{"formula": "Sn3SSe2", "sg": "C2/m, No. 12", "xc": "PET-OMat-S (machine-learned potential)", "volume of the unit cell (Z = 4) [Å³]": 643.9}
{"formula": "BaLa2PdPt2", "sg": "Pnma", "xc": "r²SCAN+rVV10", "volume of the conventional unit cell [Å³]": 628.3, "number of atoms in the cell": 24}